Simulation summary

FeNi2P2 [P-4m2] by derived from r2SCAN and from harmonic phonons (PBEsol) → volumetric heat capacity at 298 K (PBEsol, harmonic approximation) 3.04 MJ/(m³·K)
copper nickel chromium oxide (CuNiCr2O6) [R3] by derived from r2SCAN+U and from harmonic phonons (PBEsol) → volumetric heat capacity at 298 K (PBEsol, harmonic approximation) 3.38 MJ/(m³·K)